Formula  Space group  System  Method  Remark  Result
Ba<sub>2</sub>MgCl<sub>6</sub>  P-62m  -  PBE0-1/3+SOC  -  calculated E<sub>gap</sub> 6.18 eV
YW<sub>2</sub>Si<sub>2</sub>C  P4/mmm  -  GGA-PBEsol  -  C<sub>33</sub> 318.4 GPa; C<sub>44</sub> 72.72 GPa; direction-averaged Drude plasma frequency 4.231 eV; unscreened plasma energy in the basal plane 4.374 eV; Drude plasma energy ħω_p along the c axis 3.931 eV; product of resistivity and electron mean free path, averaged over directions 14.33 10⁻¹⁶ Ω m²
LiBa<sub>2</sub>GeH  P2<sub>1</sub>/m  -  r2SCAN+rVV10  -  average Bader charge of Li 0.85 e; average Bader charge of Ba 1.13 e; average Bader charge of Ge -2.30 e; average Bader charge of H -0.81 e
TaPdAu<sub>4</sub>  C2/m  -  r²SCAN  -  reflectance trough wavelength 550 nm; reflectance at the dip 48 %
YPd<sub>5</sub>Sn<sub>2</sub>  Immm  -  r²SCAN  -  K<sub>0</sub> 126 GPa
BiCdO<sub>2</sub>Cl  P2<sub>1</sub>/m  -  HSE06+D3  -  calculated E<sub>gap</sub> 4.19 eV
alpha-quartz silica  P3<sub>2</sub>21  N<sub>O</sub>–Na<sub>i</sub> complex  PBE0  the host may rearrange around N_O–Na_i(-2); some electrons of N_O–Na_i(-2) may be the host's own  transition level ε(0/2−) measured from the VBM 7.91 eV
cadmium sulphate  Cmcm  electrons as charge carriers  HSE06 + SOC  -  (S²σ/τ)_max at T = 300 K 2.8 ×10¹⁰ W/(m K² s); (S²σ/τ)_max at T = 600 K 7.7 ×10¹⁰ W/(m K² s); (S²σ/τ)_max at T = 900 K 14 ×10¹⁰ W/(m K² s)